We ran DFT-HSE06 on the (101) surface plane of monoclinic CsDyMo2O8 (P2/c) (O termination above O and 2 O, from the bulk band edges) (remark: 4f levels left out) and found that its surface ionisation energy is 8.59 eV.
When orthorhombic PdPtRhTi (Pmmm) is calculated with DFT-r2SCAN, the elastic tensor component C44 is 143 GPa, the elastic tensor component C55 is 139 GPa and the elastic tensor component C66 is 140 GPa.
When a ZnSe(100)/GaAs(100) junction, coincidence cell 2 is calculated with r2SCAN+rVV10 with HSE06 band edges, the valence-band edge of ZnSe above that of GaAs is -0.611 eV and the conduction-band edge of ZnSe above that of GaAs is 0.425 eV. As measured, the interface of GaAs with ZnSe has a valence band offset of 0.96 eV (in size, (110) face, ZnSe grown on GaAs (110) at 300 C, XPS). As measured, the interface of ZnSe with GaAs has a conduction band offset of 0.26 eV (in size, (001) face, ZnSe on GaAs(001), Zn-rich interface, photoemission).
We ran DFT-r2SCAN on rhombohedral As4PS3Y8 (R-3m) and found that its electric field gradient Vzz at P is -0.76 ×10²¹ V/m², its asymmetry parameter η of the P EFG tensor is 0.00, its electric field gradient Vzz at S is 0.93 ×10²¹ V/m², its asymmetry parameter η of the S EFG tensor is 0.95, its magnitude of the S quadrupole coupling constant is 1.56 MHz and its S NQR frequency ν_NQR (highest line) is 0.892 MHz.
We ran DFT-r2SCAN on hexagonal BBi3O9Te (P63) (at 600 K) and found that its cubic-to-harmonic force ratio in percent at classical thermal displacements is 19, its percentage of the inverse lifetime of heat-carrying phonons due to four-phonon collisions is 14 and its percentage of lattice thermal conductivity from wave-like tunnelling is 40.
We ran DFT-r2SCAN on trigonal AlFe8Zr3 (P3m1) and found that its magnetic moment per atom is 1.24 μ_B/atom.
We ran r2SCAN+rVV10 on triclinic C2H8N4O6Zn (P-1) and found that its elastic tensor component C45 is 2.9 GPa, its elastic tensor component C46 is 4.2 GPa and its elastic tensor component C56 is -1.8 GPa.
We ran r2SCAN shifted to the HSE06 gap on tetragonal Cs2F7KMg2 (I4/mmm) and found that its threshold energy for direct absorption of 1 per micrometer is 8.98 eV, its theoretical absorption onset relative to the band gap is 0.35 eV, its threshold energy for direct absorption of 10 per micrometer is 9.32 eV, its direct-transition absorption coefficient α(589 nm) is 0.00 per μm and its theoretical maximum power conversion efficiency of a 0.5 μm thick solar cell from direct absorption is 0.0 %.
We ran DFT-r2SCAN on trigonal AlBaGe2In (P3m1) (remark: without LO-TO splitting) and found that its highest optical phonon frequency at Γ is 252 cm⁻¹.
When monoclinic Mg2Pd8Ti (C2/m) is calculated with DFT-r2SCAN, the CIELAB lightness L* is 85, the CIELAB red-green coordinate a* is -1, the b* value is 1 and the CIELAB chroma C* is 1.
We ran DFT-r2SCAN on tetragonal AgCa2Cu (P4/mmm) and found that its distance between the nearest calcium and copper atoms is 3.08 angstrom and its distance between the nearest calcium and silver atoms is 3.18 angstrom.
We ran r2SCAN+rVV10 shifted to the HSE06 gap on triclinic C14H18CuMo4N10O13 (P-1) and found that its refractive index n at 21° from [100] (λ = 589 nm) is 1.85, its 589 nm refractive index for polarization 30° off the c-axis is 2.00 and its refractive index at 589 nm for light polarized at 41° to b is 2.01.